First-principles data

Formula	Space group	Functional	Remark	Result	measured
Ba1 Co1 O5 Tm2	Pnma, orthorhombic	r2SCAN+U	4f levels left out	energy above hull 0.0 meV/atom; density 8.54 g/cm³; net moment without 4f moments 0.00 μB per formula unit	-
In1 S12 V9	R-3, rhombohedral	r2SCAN	-	energy above hull 36 meV/atom; cohesive energy 4.85 eV/atom; density 4.08 g/cm³	-
Ga2 Pd1 Sc8	C2/m, monoclinic	r2SCAN	-	energy above hull 79 meV/atom; cohesive energy 4.22 eV/atom; density 4.24 g/cm³	-
LiLaAmSbO6	P-1	r2SCAN	-	energy above hull 27 meV/atom; cohesive energy 5.44 eV/atom; density 7.97 g/cm³; formation energy with spin-orbit coupling -2.713 eV/atom	-
F12 Fr2 Mo3 Tl1	R-3m, rhombohedral	r2SCAN+U	-	energy above hull 3 meV/atom; density 5.55 g/cm³; formation energy with spin-orbit coupling -2.765 eV/atom	-
Ag2 Cd1 Se2 Si1 Te2	C2, monoclinic	r2SCAN+rVV10	-	energy above hull 60 meV/atom; cohesive energy 3.15 eV/atom; density 5.73 g/cm³; formation energy with spin-orbit coupling -0.283 eV/atom	-
tavorite-type lithium vanadium fluorophosphate	-	r2SCAN+U	-	energy above hull 0.0 meV/atom; density 3.27 g/cm³	-
C8H2Ni2O6	R-3, rhombohedral	r2SCAN+rVV10	-	energy above hull 270 meV/atom; cohesive energy 5.76 eV/atom; density 1.22 g/cm³	-
BaVO(H2PO4)(PO4)·H2O	P21/c	r2SCAN+U	-	energy above hull 0.0 meV/atom; density 3.54 g/cm³	-
As3 Ga4 P1	P-43m, cubic	r2SCAN	-	energy above hull 5 meV/atom; cohesive energy 3.39 eV/atom; density 5.03 g/cm³	-
Lu2 Po1 S2	Immm, orthorhombic	r2SCAN+rVV10	-	energy above hull 21 meV/atom; cohesive energy 5.49 eV/atom; density 7.24 g/cm³; formation energy with spin-orbit coupling -1.893 eV/atom	-
B1 K2 O3 Tl1	Pmmn, orthorhombic	r2SCAN	-	energy above hull 42 meV/atom; cohesive energy 4.50 eV/atom; density 4.63 g/cm³; formation energy with spin-orbit coupling -1.841 eV/atom	-
Au1 Cs2 F6 K1	Fm-3m, cubic	r2SCAN	-	energy above hull 25 meV/atom; cohesive energy 3.40 eV/atom; density 5.12 g/cm³; formation energy with spin-orbit coupling -2.321 eV/atom	-
CuCl2·2H2O	Pmna, orthorhombic	r2SCAN+rVV10	-	energy above hull 0.0 meV/atom; cohesive energy 3.40 eV/atom; density 2.65 g/cm³	density 2.51 g/cm³ (orthorhombic, 298 K)
Br4 Nb1 Rb1 S1	C2, monoclinic	r2SCAN+rVV10	-	energy above hull 26 meV/atom; cohesive energy 3.69 eV/atom; density 4.09 g/cm³	-
Be1 K1 Li1 S2	I-4m2, tetragonal	r2SCAN	-	energy above hull 45 meV/atom; cohesive energy 3.76 eV/atom; density 2.17 g/cm³	-
Bi4 Mn1 Se7	C2/m, monoclinic	r2SCAN+rVV10	-	energy above hull 11 meV/atom; cohesive energy 3.22 eV/atom; density 7.28 g/cm³; formation energy with spin-orbit coupling -0.422 eV/atom	-
Bi1 O6 Pu1 Sr1	P-31c, trigonal	r2SCAN+U	-	energy above hull 130 meV/atom; density 7.10 g/cm³	-
C10H12Br10S8	P-1, triclinic	r2SCAN+rVV10	-	energy above hull 146 meV/atom; cohesive energy 3.62 eV/atom; density 2.75 g/cm³	-
Ba4MnN4	P-1	r2SCAN	-	energy above hull 95 meV/atom; cohesive energy 4.11 eV/atom; density 5.39 g/cm³	-
Ag3 N5 O6	Cmc21, orthorhombic	r2SCAN	-	energy above hull 168 meV/atom; cohesive energy 3.59 eV/atom; density 4.53 g/cm³	-
As1 Cl6 K1 Rb1	P312, trigonal	r2SCAN+rVV10	-	energy above hull 117 meV/atom; cohesive energy 2.79 eV/atom; density 2.32 g/cm³	-
Mg2CrV3O11	P-1	r2SCAN+U	-	energy above hull 3 meV/atom; density 3.48 g/cm³	-
C14H17NO2	P21, monoclinic	r2SCAN+rVV10	-	energy above hull 131 meV/atom; cohesive energy 4.85 eV/atom; density 1.38 g/cm³	-